Simulation summary

Crystal, Space group, Case, Theory, Result
monoclinic HfZn₃Se₂Br₆, P2₁/c, -, r²SCAN, mean electron effective mass 0.74 m_e
orthorhombic InAuPtTe₃, Cmcm, -, r2SCAN+rVV10, absorption of a small sphere in water (400 to 700 nm) 14 μm²/μm³; absorption of a small sphere in water (700 to 1350 nm) 3.7 μm²/μm³
HoVO3, Pnma, at 600 K, r2SCAN+U, frequency below which heat is carried (50%) 64 cm-1; frequency below which heat is carried (90%) 301 cm-1
monoclinic AuPdTe₄, C2/m, -, r2SCAN+rVV10, states at the Fermi level per eV per atom of its element (Pd 4d) 0.33; states at the Fermi level per eV per atom of its element (Au 5d) 0.14; states at the Fermi level per eV per atom of its element (Te 5s) 0.025; states at the Fermi level per eV per atom of its element (Te 5p) 0.45